crystal  symmetry  system  theory  average Mössbauer isomer shift (IS) referenced to CaSnO3 or SnO2 [mm/s]
Sn4Pd3Rh  Pm  Sn-119 Moessbauer spectrometry  r²SCAN  1.87
SrSn5  Immm  119Sn Mössbauer spectrum  r²SCAN  2.47
Sr3ZnSn2  Pnma  119Sn Mössbauer spectrum  r²SCAN  1.89
Sn7Fe2Ca6  C2/m  Sn-119 Moessbauer spectrometry  r²SCAN  1.96
Sn3Ti13  Amm2  Sn-119 Moessbauer spectrometry  r²SCAN  1.50
In12Sn3Sb  P4/mmm  119Sn Mössbauer spectrum  r²SCAN  2.77
SnAs2  Pbam  119Sn Mössbauer spectrum  r²SCAN+rVV10  1.91
Sr5Zn2Sn5  C2/m  119Sn Mössbauer spectrum  r²SCAN  2.13
Sn3AgBa3  C2/m  Sn-119 Moessbauer spectrometry  r²SCAN  2.02
WSnO4  Cmmm  Sn-119 Moessbauer spectrometry  r²SCAN  0.30
LaCo2Sn2  C2/m  119Sn Mössbauer spectrum  r²SCAN  1.74
Sn3Pd2Sr2  C2/m  Sn-119 Moessbauer spectrometry  r²SCAN  1.99
Sn3AgPt4La2  P-4m2  Sn-119 Moessbauer spectrometry  r²SCAN  1.58
Ti3Sn2O10  Cmm2  119Sn Mössbauer spectrum  r²SCAN  0.06